First-principles data

| crystal | symmetry | case | method | remark | result | observed |
|---|---|---|---|---|---|---|
| AgPbSeF | P4/nmm | -0.5% biaxial strain in the (001) plane | PBEsol | - | frequency of the lowest Γ-point optical mode (negative values denote imaginary frequencies) 39.88 1/cm; average ε$_∞$ 10.41; static refractive index n(0) averaged over directions 3.227 | - |
| PaZrMoO6 | P-31c | - | r²SCAN+U | - | V$_{zz}$ at the Zr nucleus 9.20 ×10²¹ V/m²; asymmetry parameter of the electric field gradient at Zr 0.00; unsigned quadrupole coupling constant (QCC) of Zr 39.2 MHz; highest NQR transition frequency for Zr 11.7 MHz; V$_{zz}$ at the Mo nucleus 1.93 ×10²¹ V/m²; asymmetry parameter of the electric field gradient at Mo 0.00 | - |
| Ca$_4$(CN$_2$)N$_2$ | Pnma, orthorhombic | at T = 300 K | r2SCAN | - | phonon frequency at 50% of cumulative κ$_{lat}$ (grain size 100 nm) 105 1/cm; phonon frequency at 90% of cumulative κ$_{lat}$ (grain size 100 nm) 264 1/cm | - |
| potassium gold iodide (K$_4$AuI$_3$) | Cmmm, orthorhombic | - | r²SCAN+rVV10 shifted to the HSE06 gap | - | photon energy at which the direct absorption coefficient reaches 1 μm⁻¹ 3.70 eV; theoretical absorption edge offset above E$_g$ 0.01 eV; photon energy at which the direct absorption coefficient reaches 10 μm⁻¹ 3.98 eV; linear absorption coefficient (direct transitions, 589 nm) 0.00 per μm; limiting efficiency of a 0.5-micrometre-thick solar cell based on the direct absorption spectrum 0.5 % | - |
| high-pressure clinoenstatite (MgSiO$_3$) | - | - | B3PW91 | - | theoretical E$_g$ (direct) 7.071 eV | MgSiO3 (enstatite, Pbca): band gap = 8.8 eV (300 K, normal-incidence specular reflectance) |
| magnesium lead sulfide (MgPb$_2$S$_3$) | P$\bar{3}$m1, trigonal | (10$\bar{1}$0) facet, film 13.8 angstroms in thickness | HSE06 | - | surface electron affinity (EA) 3.47 eV | - |
| Rb2KUO4 | C2/m | - | r²SCAN+U | - | ΔE$_{hull}$ 0.0 meV atom⁻¹; D$_{calc}$ 5.72 g cm⁻³ | - |
| manganese iridium silicide (Mn$_2$IrSi) | I$\bar{4}$m2, tetragonal | - | r2SCAN | - | Drude plasma frequency 2.21 eV; rms Fermi velocity ⟨v_F²⟩^(1/2) 2.31 ×10⁵ m/s; bulk resistivity × electron mean free path 25.0 ×10⁻¹⁶ Ω m²; lowest plasma frequency ω$_p$ 2.09 eV; largest principal plasma frequency 2.27 eV; product of resistivity and electron mean free path along the most favourable axis 22.9 ×10⁻¹⁶ Ω m² | - |
| CaTiTeO$_6$ | P312, trigonal | $\mathrm{Vac_{Te}}$ | r²SCAN with HSE06 band edges | - | (2−/−) level relative to the valence band maximum 3.01 eV; (2−/−) level's depth below the conduction band minimum 1.29 eV; (3−/2−) level relative to the valence band maximum 3.64 eV; (3−/2−) level's depth below the conduction band minimum 0.65 eV; (4−/3−) level relative to the valence band maximum 3.67 eV; (4−/3−) level's depth below the conduction band minimum 0.62 eV | - |
| intermetallic MnPtNi$_6$ | P4/mmm, tetragonal | 1/1 superlattice | PBEsol | - | D$_{calc}$ 11.13 g cm⁻³; mean nearest-neighbor separation 2.486 Å; unit-cell parameter a 3.553 Å; unit cell dimension c 7.118 Å; average distance d$_{avg}$ from Pt to the 12 nearest atoms 2.540 Å; average distance d$_{avg}$ from Mn to the 12 nearest atoms 2.489 Å | - |
| AgNb(PO4)2 | C2/m | holes | r²SCAN + SOC | The holes are so heavy that they may hop rather than move in bands, which the calculation assumes | thermopower at 900 K for a doping level of 1e+18 cm⁻³ 811 uV/K; thermopower at 900 K for a doping level of 1e+19 cm⁻³ 615 uV/K; thermopower at 900 K for a doping level of 1e+20 cm⁻³ 416 uV/K; thermopower at 900 K for a doping level of 1e+21 cm⁻³ 212 uV/K | - |
| lanthanum indium oxide (LaInO$_3$) | P6$_3$cm, hexagonal | at T = 600 K | r2SCAN | - | 3rd-order/2nd-order force ratio in percent for thermal displacements with classical statistics 25; percentage contribution of four-phonon processes to the scattering of heat-carrying phonons 12; coherence contribution to lattice thermal conductivity in percent 11 | - |